Au9BaPd3 (C2/m, #12)
functional: DFT (r2SCAN)
absorptive part of the interband relative permittivity at 3 eV: 11
absorptive part of the interband relative permittivity at 5 eV: 5.5

DyPdIn (P-62m)
functional: DFT (r2SCAN)
absorptive part of the interband relative permittivity at 3 eV: 11
absorptive part of the interband relative permittivity at 5 eV: 7.2

Ge3Y2Zn2 (Cmcm, #63)
functional: DFT (r2SCAN)
absorptive part of the interband relative permittivity at 3 eV: 22
absorptive part of the interband relative permittivity at 5 eV: 7.9

Sc3Se8Y5 (R-3m, #166)
functional: DFT (r2SCAN)
absorptive part of the interband relative permittivity at 3 eV: 1.1
absorptive part of the interband relative permittivity at 5 eV: 6.7

Ge4Rh5Sr2 (Fmmm, #69)
functional: DFT (r2SCAN)
absorptive part of the interband relative permittivity at 0.5 eV: 56
absorptive part of the interband relative permittivity at 0.75 eV: 34
absorptive part of the interband relative permittivity at 1 eV: 28
absorptive part of the interband relative permittivity at 1.25 eV: 23
absorptive part of the interband relative permittivity at 1.5 eV: 15
absorptive part of the interband relative permittivity at 2 eV: 12

VRuBi (P4/nmm)
functional: r2SCAN+rVV10
absorptive part of the interband relative permittivity at 0.5 eV: 31
absorptive part of the interband relative permittivity at 0.75 eV: 50
absorptive part of the interband relative permittivity at 1 eV: 42
absorptive part of the interband relative permittivity at 1.25 eV: 45
absorptive part of the interband relative permittivity at 1.5 eV: 39
absorptive part of the interband relative permittivity at 2 eV: 28

AsLaRh3 (I4mm, #107)
functional: DFT (r2SCAN)
absorptive part of the interband relative permittivity at 0.5 eV: 54
absorptive part of the interband relative permittivity at 0.75 eV: 51
absorptive part of the interband relative permittivity at 1 eV: 34
absorptive part of the interband relative permittivity at 1.25 eV: 44
absorptive part of the interband relative permittivity at 1.5 eV: 32
absorptive part of the interband relative permittivity at 2 eV: 21

GaLa3Mg2 (Cmmm, #65)
functional: DFT (r2SCAN)
absorptive part of the interband relative permittivity at 0.5 eV: 52
absorptive part of the interband relative permittivity at 0.75 eV: 30
absorptive part of the interband relative permittivity at 1 eV: 36
absorptive part of the interband relative permittivity at 1.25 eV: 41
absorptive part of the interband relative permittivity at 1.5 eV: 31
absorptive part of the interband relative permittivity at 2 eV: 21

Ti2VB4 (Immm)
functional: DFT (r2SCAN)
absorptive part of the interband relative permittivity at 3 eV: 16
absorptive part of the interband relative permittivity at 5 eV: 9.3

H4NiRa (Cmcm, #63)
functional: DFT (r2SCAN)
absorptive part of the interband relative permittivity at 3 eV: 7.2
absorptive part of the interband relative permittivity at 5 eV: 3.3

Al5S8 (F-43m)
functional: DFT (r2SCAN)
absorptive part of the interband relative permittivity at 3 eV: 0.17
absorptive part of the interband relative permittivity at 5 eV: 2.9

MoSb4Ti (Cm, #8)
functional: DFT (r2SCAN)
absorptive part of the interband relative permittivity at 3 eV: 23
absorptive part of the interband relative permittivity at 5 eV: 13

Ru2VW (P4/mmm, #123)
functional: DFT (r2SCAN)
absorptive part of the interband relative permittivity at 0.5 eV: 31
absorptive part of the interband relative permittivity at 0.75 eV: 34
absorptive part of the interband relative permittivity at 1 eV: 50
absorptive part of the interband relative permittivity at 1.25 eV: 66
absorptive part of the interband relative permittivity at 1.5 eV: 53
absorptive part of the interband relative permittivity at 2 eV: 38

Hf6NO (P-31c, #163)
functional: DFT (r2SCAN)
absorptive part of the interband relative permittivity at 3 eV: 14
absorptive part of the interband relative permittivity at 5 eV: 7.1

Se8Sn4Sr (R-3m, #166)
functional: r2SCAN+rVV10
absorptive part of the interband relative permittivity at 0.5 eV: 7.0
absorptive part of the interband relative permittivity at 0.75 eV: 1.5
absorptive part of the interband relative permittivity at 1 eV: 0.92
absorptive part of the interband relative permittivity at 1.25 eV: 0.36
absorptive part of the interband relative permittivity at 1.5 eV: 0.07
absorptive part of the interband relative permittivity at 2 eV: 1.7

HfMgSn2 (R-3m, #166)
functional: DFT (r2SCAN)
absorptive part of the interband relative permittivity at 3 eV: 26
absorptive part of the interband relative permittivity at 5 eV: 5.3

Sc4RhInGa2 (R-3m)
functional: DFT (r2SCAN)
absorptive part of the interband relative permittivity at 0.5 eV: 44
absorptive part of the interband relative permittivity at 0.75 eV: 37
absorptive part of the interband relative permittivity at 1 eV: 29
absorptive part of the interband relative permittivity at 1.25 eV: 24
absorptive part of the interband relative permittivity at 1.5 eV: 19
absorptive part of the interband relative permittivity at 2 eV: 14

Cu4Sn4Sr3 (I-43m, #217)
functional: DFT (r2SCAN)
absorptive part of the interband relative permittivity at 3 eV: 9.5
absorptive part of the interband relative permittivity at 5 eV: 5.3

Ga5Pd5Sr2 (Pmmm, #47)
functional: DFT (r2SCAN)
absorptive part of the interband relative permittivity at 3 eV: 7.4
absorptive part of the interband relative permittivity at 5 eV: 6.4

Al2AuLaPd (P4/nmm, #129)
functional: DFT (r2SCAN)
absorptive part of the interband relative permittivity at 0.5 eV: 91
absorptive part of the interband relative permittivity at 0.75 eV: 64
absorptive part of the interband relative permittivity at 1 eV: 38
absorptive part of the interband relative permittivity at 1.25 eV: 25
absorptive part of the interband relative permittivity at 1.5 eV: 16
absorptive part of the interband relative permittivity at 2 eV: 12

YNiGa5 (P4/mmm)
functional: DFT (r2SCAN)
absorptive part of the interband relative permittivity at 0.5 eV: 42
absorptive part of the interband relative permittivity at 0.75 eV: 31
absorptive part of the interband relative permittivity at 1 eV: 30
absorptive part of the interband relative permittivity at 1.25 eV: 27
absorptive part of the interband relative permittivity at 1.5 eV: 27
absorptive part of the interband relative permittivity at 2 eV: 28

OScTi (P4/nmm, #129)
functional: DFT (r2SCAN)
absorptive part of the interband relative permittivity at 3 eV: 7.3
absorptive part of the interband relative permittivity at 5 eV: 5.8

SrMgAgZn2 (Imm2)
functional: DFT (r2SCAN)
absorptive part of the interband relative permittivity at 3 eV: 5.1
absorptive part of the interband relative permittivity at 5 eV: 2.8

Ag3Al4AuY2 (P-4m2, #115)
functional: DFT (r2SCAN)
absorptive part of the interband relative permittivity at 3 eV: 11
absorptive part of the interband relative permittivity at 5 eV: 6.4

rocksalt LaS (Fm-3m, #225)
functional: r2SCAN+rVV10
absorptive part of the interband relative permittivity at 3 eV: 2.3
absorptive part of the interband relative permittivity at 5 eV: 3.4

BaIn9Ni2 (P6/mmm, #191)
functional: DFT (r2SCAN)
absorptive part of the interband relative permittivity at 0.5 eV: 74
absorptive part of the interband relative permittivity at 0.75 eV: 62
absorptive part of the interband relative permittivity at 1 eV: 62
absorptive part of the interband relative permittivity at 1.25 eV: 59
absorptive part of the interband relative permittivity at 1.5 eV: 43
absorptive part of the interband relative permittivity at 2 eV: 25

B2CPt2Y (I4/mmm, #139)
functional: DFT (r2SCAN)
absorptive part of the interband relative permittivity at 3 eV: 13
absorptive part of the interband relative permittivity at 5 eV: 7.8

CO3Ti3 (P21/m, #11)
functional: DFT (r2SCAN)
absorptive part of the interband relative permittivity at 0.5 eV: 24
absorptive part of the interband relative permittivity at 0.75 eV: 25
absorptive part of the interband relative permittivity at 1 eV: 30
absorptive part of the interband relative permittivity at 1.25 eV: 15
absorptive part of the interband relative permittivity at 1.5 eV: 9.4
absorptive part of the interband relative permittivity at 2 eV: 5.2

Ir12La2P7 (P-6, #174)
functional: DFT (r2SCAN)
absorptive part of the interband relative permittivity at 3 eV: 15
absorptive part of the interband relative permittivity at 5 eV: 12

PdPtRh (Pmmn, #59)
functional: DFT (r2SCAN)
absorptive part of the interband relative permittivity at 3 eV: 12
absorptive part of the interband relative permittivity at 5 eV: 4.0

ScMgAu6 (C2/m)
functional: DFT (r2SCAN)
absorptive part of the interband relative permittivity at 3 eV: 12
absorptive part of the interband relative permittivity at 5 eV: 6.2

CrO12Sr4Ta3 (Im-3m, #229)
functional: r2SCAN+U
absorptive part of the interband relative permittivity at 0.5 eV: 2.7
absorptive part of the interband relative permittivity at 0.75 eV: 12
absorptive part of the interband relative permittivity at 1 eV: 5.2
absorptive part of the interband relative permittivity at 1.25 eV: 2.1
absorptive part of the interband relative permittivity at 1.5 eV: 0.94
absorptive part of the interband relative permittivity at 2 eV: 0.22